Simulation summary

Sc3TaO7 in C2221, holes / r2SCAN + spin-orbit coupling / Seebeck coefficient at 900 K and a carrier concentration of 1e+18 cm⁻³ 788 μV/K / Seebeck coefficient at 900 K and a carrier concentration of 1e+19 cm⁻³ 589 μV/K / Seebeck coefficient at 900 K and a carrier concentration of 1e+20 cm⁻³ 391 μV/K / Seebeck coefficient at 900 K and a carrier concentration of 1e+21 cm⁻³ 197 μV/K
ErCl3 in C2/m, electrons / HSE06 hybrid DFT / Seebeck coefficient at 900 K and a carrier concentration of 1e+18 cm⁻³ -761 μV/K / Seebeck coefficient at 900 K and a carrier concentration of 1e+19 cm⁻³ -562 μV/K / Seebeck coefficient at 900 K and a carrier concentration of 1e+20 cm⁻³ -365 μV/K / Seebeck coefficient at 900 K and a carrier concentration of 1e+21 cm⁻³ -175 μV/K